Simulation summary

Task: estimate the r²SCAN+rVV10 with HSE06 band edges result for a Dy vacancy defect (Vac$_\text{Dy}$) in DyRbS$_{2}$ (space group #166) (remark: further charges may be stable).
Answer: emission width at 300 K (electron capture at charge -2) 0.41 eV

Q: What does r2SCAN give for Zn$_{7}$Ca$_{2}$F$_{18}$ (space group #2)?
A: The mean Bader basin volume (Ca) is 12.6 Å³, the mean Bader basin volume (Zn) is 8.7 Å³ and the mean Bader basin volume (F) is 13.2 Å³.

Task: estimate the N12 result for a 2D form of Ge$_{6}$SnTe$_{8}$ (space group #148) (1 layer).
Answer: surface ionization energy 4.73 eV

Q: What does HSE06 with spin-orbit coupling give for Be$_{4}$OsFe$_{5}$Si$_{6}$ (space group #123)?
A: The band gap by HSE06 with spin-orbit coupling is 0.33 eV and the inversion energy by HSE06 (negative if inverted) is 1.02 eV.

Q: What does r2SCAN give for a neutral Ga vacancy defect (Vac$_\text{Ga}$) (site 1 of 3) in Ga$_{4}$Zn$_{3}$PtSr$_{2}$ (space group #115) (30-atom cell, from the pure elements)?
A: The defect formation energy is 0.99 eV.

Task: estimate the r²SCAN (on a learned potential's structures, which DFT didn't relax again where its forces were small, with any size correction from that potential's own relaxations) result for cubic gadolinium sesquioxide.
Answer: migration barrier for O by vacancies along the easiest path 0.98 eV

Task: estimate the r²SCAN+U shifted to the HSE06 gap result for MoVSr$_{2}$O$_{6}$ (space group #67).
Answer: onset of direct absorption at 10 per μm 1.12 eV and efficiency of an ideal solar cell 0.5 μm thick by direct absorption 18.9 %

Q: What does r²SCAN+rVV10 give for La2GeSe (space group Pmmn)?
A: The colour CIELAB (L*) is 64, the colour CIELAB (a*) is 2, the colour CIELAB (b*) is -1 and the colour CIELAB (C*) is 2.